Compound	Symmetry	Functional	Result
PbTl2Br4	Pbam	r²SCAN+rVV10	calculated energy band gap 2.86 eV
Ta3LaBa3O12	R3m	DFT (r2SCAN)	main component Vzz of the EFG tensor at La -4.16 ×10²¹ V/m²; asymmetry parameter η of the La EFG tensor 0.00; absolute value of the nuclear quadrupole coupling constant of lanthanum 20.7 MHz; max. NQR freq. (La) 4.44 MHz